First-principles data

the RPA on formation and cohesion (on PBEsol's orbitals) gives CdNi$_{4}$Zr in F$\bar{4}$3m, #216 (remark: from hcp Zr) a formation energy from exact exchange plus RPA correlation (EXX+RPA) of -0.36 eV/atom. the RPA on formation and cohesion (on PBEsol's orbitals) gives Al$_{2}$ZnC$_{2}$ in R$\bar{3}$m, #166 a formation energy from exact exchange plus RPA correlation (EXX+RPA) of -0.05 eV/atom and a RPA cohesive energy of 4.33 eV/atom. the RPA on formation and cohesion (on PBEsol's orbitals) gives TeO$_{3}$ in R$\bar{3}$c, #167 a formation energy from exact exchange plus RPA correlation (EXX+RPA) of -0.91 eV/atom and a RPA cohesive energy of 3.25 eV/atom. Experiment gives TeO3 (R-3c) a formation enthalpy of -352 kJ/mol. the RPA on formation and cohesion (on PBEsol's orbitals) gives SnPdCa in Pnma, #62 (remark: from white Sn) a formation energy from exact exchange plus RPA correlation (EXX+RPA) of -0.83 eV/atom.